According to PBEsol, a (10-12) slab of InVNbC (space group No. 186) has a surface energy of 2.18 J/m^2.
According to PET-OMAD-S (machine-learned potential), AlIn<sub>4</sub>P<sub>4</sub>As (space group No. 119) has a wavenumber of the lowest-lying optical phonon at the Brillouin zone centre (negative if imaginary) of 47.35 cm-1.
According to LDA, P (space group No. 164) has a DOS near E<sub>F</sub> (about ±0.4 eV) of 0.133 states/eV per atom.
At the r2SCAN with HSE06 band edges level, a native Si interstitial in Al<sub>2</sub>Si<sub>2</sub>O<sub>7</sub> (space group No. 15) shows an unpaired-electron count n<sub>unp</sub> at a net charge of +4 of 0.00, an unpaired-electron count n<sub>unp</sub> at a net charge of +3 of 1, an unpaired-electron count n<sub>unp</sub> at a net charge of +2 of 0.00, an unpaired-electron count n<sub>unp</sub> at a net charge of 0 of 0.00, an unpaired-electron count n<sub>unp</sub> at a net charge of -1 of 1 and an unpaired-electron count n<sub>unp</sub> at a net charge of -2 of 0.00.
According to r2SCAN, Ni<sub>8</sub>LaCaB<sub>2</sub> (space group No. 191) has a ħω_p of 3.00 eV, an rms Fermi velocity ⟨v_F²⟩^(1/2) of 3.80 ×10⁵ m/s, a ρ<sub>0</sub> × λ of 21.6 ×10⁻¹⁶ Ω m², a minimum plasma frequency of 2.13 eV, a maximum Drude plasma frequency of 4.24 eV and a figure of merit ρλ along the optimal transport axis of 11.0 ×10⁻¹⁶ Ω m².
According to r2SCAN, Sc<sub>2</sub>Se<sub>3</sub> (space group No. 2) has a Sc–Se nearest-neighbor distance of 2.67 Å.
According to r2SCAN, Ru<sub>2</sub>GeP (space group No. 14) has an elastic modulus c<sub>44</sub> of 98.8 GPa, an elastic modulus c<sub>55</sub> of 124 GPa, an elastic modulus c<sub>66</sub> of 122 GPa, an elastic modulus c<sub>15</sub> of 3.8 GPa, an elastic modulus c<sub>25</sub> of 0.1 GPa and an elastic modulus c<sub>35</sub> of -0.8 GPa.
According to HSE06, GaIn<sub>2</sub>La<sub>3</sub> (space group No. 164) ((11-20) plane strained biaxially by +0.8%) has a volume of 29.9 Å³ per atom.